{"compound": "Mn4Y8Ba5O21", "space_group": "I4/m", "method": "DFT-r2SCAN", "cell volume [Å³]": 1101, "number of atoms in the cell": 76}
{"compound": "AuCs5SOSe", "space_group": "P4mm", "method": "r²SCAN+D4", "cell volume (Z = 1) [Å³]": 391.7, "volume per atom [Å³]": 43.52}
{"compound": "GaAlP2", "space_group": "Cm", "method": "DFT-PBEsol", "cell volume [Å³]": 324.5, "number of formula units Z": 4, "volume per atom [Å³]": 20.28}
{"compound": "CaSiO3", "space_group": "Imma", "method": "rigid-ion Morse (force field)", "remark": "doubtful", "cell volume [Å³]": 193.2, "number of formula units Z": 4, "volume per atom [Å³]": 9.662}
{"compound": "TaCa2O3", "space_group": "C2/m", "method": "PET-OMat-S (machine-learned potential)", "cell volume [Å³]": 149.2, "number of formula units Z": 2}
{"compound": "scheelite-type ZrSiO4", "method": "DFT-r2SCAN", "cell volume (Z = 4) [Å³]": 236.5}
{"compound": "La4GeP2Se", "space_group": "Cmmm", "method": "DFT-r2SCAN", "cell volume [Å³]": 463.0, "number of formula units Z": 2}
{"compound": "Ga3Mg5La", "space_group": "Cmcm", "method": "DFT-r2SCAN", "cell volume [Å³]": 812.9, "number of atoms in the cell": 36, "volume per atom [Å³]": 22.58}
{"compound": "Hg4S2SeTe", "space_group": "R3m", "method": "DFT-PBE", "cell volume (hexagonal axes) [Å³]": 727.0, "number of formula units Z": 3}
{"compound": "SnHfO4", "space_group": "Pmn21", "method": "SevenNet-0 (machine-learned potential)", "cell volume [Å³]": 151.9, "number of formula units Z": 2, "volume per atom [Å³]": 12.66}
{"compound": "Au5HfMg4", "space_group": "P4/mmm", "method": "DFT-r2SCAN", "cell volume (10 atoms) [Å³]": 178.6, "volume per atom [Å³]": 17.86}
{"compound": "LaBSe3", "space_group": "Pna21", "method": "r²SCAN+rVV10", "cell volume (20 atoms) [Å³]": 476.8, "volume per atom [Å³]": 23.84}
{"compound": "In3P2Sb", "space_group": "Imm2", "method": "PET-MAD-S 1.6+D3(BJ) (machine-learned potential)", "cell volume (Z = 2) [Å³]": 336.4}
{"compound": "Ni2Ru5FeCo8", "space_group": "I-42m", "method": "DFT-r2SCAN", "remark": "doubtful", "cell volume (32 atoms) [Å³]": 385.0}
{"compound": "BiYC3N6", "space_group": "Cm", "method": "PET-OMAD-S (machine-learned potential)", "cell volume [Å³]": 289.2, "number of formula units Z": 2}
{"compound": "spinel TiS2", "method": "DFT-PBEsol", "cell volume [Å³]": 890.0, "number of atoms in the cell": 48}